DFT results

tetragonal Mn2FeF6 in P4_2/mnm by PBE+U -> net magnetic moment 0.00 μB/formula unit
cubic Sc3HfPt4PbBi3 in P-43m by r2SCAN -> magnetic moment 0.00 μB/formula unit
orthorhombic NaNpO2(CO3) in Pmn2_1 by r²SCAN+U -> magnetic moment 2.0 μB per formula unit
rhombohedral La2Ni16Ga in R3m by r2SCAN -> total spin moment 6.83 μB/formula unit
monoclinic ZnAl2SiN4 in Pc by r2SCAN -> total spin moment per formula unit 0.00 μB
Sr2SiSe3S in P21 by r2SCAN -> magnetic moment 0.00 μB/formula unit
cubic perovskite SrRuO3 by LDA -> magnetic moment 0.96 μB per formula unit
Mg4HgS5 in R3m by HSE06 -> net moment per formula unit 0.00 μB
orthorhombic Ba3Sr(O2)4 in Cmmm by r²SCAN+rVV10 -> net moment per formula unit 0.00 μB
cubic Ta3Zn2N in P4_132 by r2SCAN -> total magnetic moment 0.00 μB/formula unit
In2O3 in Pnma by r²SCAN+rVV10 -> magnetic moment 0.00 μB/formula unit
ScMn3B4O12 in R32 by PBE+U (remark: another spin order may be lower) -> net magnetic moment 12.0 μB/formula unit